Ni-doped CuAl (Ni on 3/10 Cu sites) / r²SCAN / (V_compound − V_elements)/V_elements: -1.59 % / enthalpy of formation from the elements: -0.369 eV/atom / energy relative to competing phases: 0.019 eV/atom
Co2B2O5 (P-1) / r²SCAN+U / vibrational contribution to the entropy at 50 K: 6.3 J/(mol K) / vibrational contribution to the entropy at 100 K: 30.6 J/(mol K) / vibrational contribution to the entropy at 200 K: 88.2 J/(mol K) / vibrational contribution to the entropy at 298 K: 138.6 J/(mol K) / vibrational contribution to the entropy at 600 K: 255.6 J/(mol K) / vibrational contribution to the entropy at 1000 K: 358.2 J/(mol K)
GdCr4Al8 (I4/mmm) / r²SCAN / energy above the convex hull: 2 meV atom⁻¹ / cohesive energy (E_coh): 3.89 eV/atom / electronic DOS g(EF): 0.27 per eV per atom / bare Sommerfeld coefficient: 8.5 mJ/(mol K²) / mass density: 4.55 g/cc
orthorhombic Ti2NbGe6 (C222) / r²SCAN / energy above the convex hull: 35 meV atom⁻¹ / cohesive energy (E_coh): 4.72 eV/atom / electronic DOS g(EF): 0.32 per eV per atom / bare Sommerfeld coefficient: 6.75 mJ/(mol K²) / mass density: 7.25 g/cc